{"compound": "Ca2Pd2Ge", "space_group": "Fdd2", "method": "r2SCAN + SOC", "remark": "The undoped crystal's own electrons and holes change the coefficient by 10 μV/K or more up to 10²⁰ per cm³ at 300 K, up to 10²¹ at 600 K and up to 10²¹ at 900 K, and the second set's often at heavier doping and lower temperature too. Those values, of which some even have their sign reversed, hang on the overlap, and on giving electrons and holes the same relaxation time. HSE06 gives these bands no gap", "intrinsic Seebeck coefficient at 300 K [μV K⁻¹]": -12, "intrinsic Seebeck coefficient at 600 K [μV K⁻¹]": -9, "intrinsic Seebeck coefficient at 900 K [μV K⁻¹]": -1}
{"compound": "BiCuPd14", "space_group": "Amm2", "method": "r2SCAN meta-GGA", "⟨V_Bader⟩(Pd) [Å3]": 15.4, "⟨V_Bader⟩(Cu) [Å3]": 11.7, "⟨V_Bader⟩(Bi) [Å3]": 17.4}
{"compound": "Ga4Nb3Ti", "space_group": "Pmm2", "method": "DFT (PBEsol)", "bulk elastic modulus [GPa]": 160}
{"compound": "Al2Fe2PtRhTi2", "space_group": "P-4m2", "method": "r2SCAN meta-GGA", "bulk elastic modulus [GPa]": 176}
{"compound": "BrClLuScTe2", "space_group": "Pmm2", "system": "ε_biax = +3% in the (001) plane, all other strains zero", "method": "r2SCAN+D3(BJ)", "softest optical mode frequency at q = 0 (negative if unstable) [1/cm]": 52.38}
{"compound": "IrSiTa", "space_group": "F-43m", "system": "substitutional osmium on the iridium site, 1 out of 16", "method": "rev-vdW-DF2", "remark": "doubtful: it includes the strain energy of another functional's geometry", "substitutional energy [eV]": 1.60}
{"compound": "hafnium germanate (HfGeO4)", "space_group": "I41/a", "system": "substitutional cobalt on the germanium site, 1 out of 8", "method": "r2SCAN meta-GGA", "cell length a [angstrom]": 4.863, "lattice parameter c [angstrom]": 10.51, "mean distance between the dopant and its 4 nearest neighbours [angstrom]": 1.811, "per-atom volume change ΔV/V0 [%]": 0.258}
{"compound": "CdHgSe2Te2Zn2", "space_group": "P2", "method": "Stillinger-Weber (force field)", "transverse elastic wave velocity in the polycrystal [km/s]": 1.977, "Debye temperature ΘD from the average sound velocity [K]": 216.8}
{"compound": "BiCdCl6Tl", "space_group": "P-31c", "method": "r2SCAN+rVV10", "mean atomic volume [Å³/atom]": 31.0}
{"compound": "tetragonal Mo5Ge3(110) on orthorhombic Sn2S3(001)", "method": "r2SCAN+rVV10 with HSE06 band edges", "remark": "this method failed a lab check: a barrier's change between two metals on one substrate", "barrier height ΦBn [eV]": 0.75, "barrier height ΦBp [eV]": 0.47}
{"compound": "strontium molybdate (SrMoO4)", "space_group": "Cmcm", "method": "r2SCAN meta-GGA", "vibrational free energy at 50 K [meV per atom]": 65, "vibrational free energy at 100 K [meV per atom]": 62, "vibrational free energy at 200 K [meV per atom]": 49, "vibrational free energy at 298 K [meV per atom]": 28, "vibrational free energy at 600 K [meV per atom]": -74, "vibrational free energy at 1000 K [meV per atom]": -263}
{"compound": "NaYSiO4", "space_group": "Pnma", "method": "r2SCAN meta-GGA", "vibrational free energy at 50 K [meV per atom]": 76, "vibrational free energy at 100 K [meV per atom]": 75, "vibrational free energy at 200 K [meV per atom]": 67, "vibrational free energy at 298 K [meV per atom]": 52, "vibrational free energy at 600 K [meV per atom]": -28, "vibrational free energy at 1000 K [meV per atom]": -188}
{"compound": "Cu3GaLa2O6", "space_group": "C2/m", "method": "MACE-MPA-0+D3(BJ) (machine-learned potential)", "remark": "doubtful: the cell and its end members may not have kept one structure", "enthalpy of mixing ΔH_mix from the R-3m end members LaCuO2 and GaCuO2 [meV per atom]": 103.4}
{"compound": "BaSe4SnZn", "space_group": "Ama2", "experiment": "BaSe4SnZn (orthorhombic): band gap 1.88 eV", "method": "r2SCAN meta-GGA", "calculated bandgap energy [eV]": 2.05}
{"compound": "Ta4Nb4NiPd3", "space_group": "I4mm", "method": "r2SCAN meta-GGA", "softest optical mode frequency at q = 0 (negative if unstable) [1/cm]": 60.10}
{"compound": "orthorhombic magnesium germanium nitride", "space_group": "Pna21", "method": "r2SCAN meta-GGA", "enthalpy of formation [eV per atom]": -0.73}
{"compound": "Cd2MgS3", "space_group": "Cmc21", "method": "r2SCAN meta-GGA", "remark": "signs depend on the cell's orientation", "d15 [pC/N]": -12.7, "d24 [pC/N]": -12.7, "d31 [pC/N]": -4.9, "d32 [pC/N]": -5.0, "d33 [pC/N]": 9.8}
{"compound": "I4NaTi", "space_group": "P2/m", "method": "HSE06 hybrid DFT", "calculated bandgap energy [eV]": 2.41}
{"compound": "silicon (Si)", "space_group": "P21/m", "experiment": "Si (Fd-3m): density 2329 kg/m³ (293 K)", "method": "HSE06 hybrid DFT", "cell length a [angstrom]": 6.131, "b-axis lattice constant [angstrom]": 3.846, "lattice parameter c [angstrom]": 9.081, "crystallographic density Dx [g/cc]": 2.254, "average distance from each atom to its closest neighbor [angstrom]": 2.334, "angle β between the conventional lattice vectors a and c [deg]": 104.9}
{"compound": "CsPbInBr4", "space_group": "I4mm", "method": "r2SCAN+rVV10", "energy above the ground-state hull [meV per atom]": 106, "cohesive energy [eV per atom]": 2.95, "crystallographic density Dx [g/cc]": 4.40, "DFT+SOC formation energy [eV per atom]": -1.134}
{"compound": "AlInSe2", "space_group": "I4/mcm", "system": "at 600 kelvin", "method": "r2SCAN+rVV10", "κL,a [W m-1 K-1]": 0.50, "lattice thermal conductivity along the b axis [W m-1 K-1]": 0.50, "κL along c [W m-1 K-1]": 2.9}
{"compound": "FeMoPt2", "space_group": "I4/mmm", "method": "r2SCAN meta-GGA", "wavelength of the reflectance dip [nm]": 580, "reflectivity at the bottom of the spectral dip [%]": 58}
{"compound": "R-3c TeO3(01-12) on P42/nmc HfO2(001)", "method": "r2SCAN+rVV10 with HSE06 band edges", "valence band discontinuity ΔEv (positive if higher in TeO3) [eV]": -0.77, "conduction band discontinuity ΔEc (positive if higher in TeO3) [eV]": -3.93}
{"compound": "BaCa2MnSe4", "space_group": "Cmcm", "method": "r2SCAN+rVV10", "mean atoms-in-molecules (AIM) charge on Ba [e]": 1.47, "mean atoms-in-molecules (AIM) charge on Ca [e]": 1.50, "mean atoms-in-molecules (AIM) charge on Mn [e]": 1.04, "mean atoms-in-molecules (AIM) charge on Se [e]": -1.38}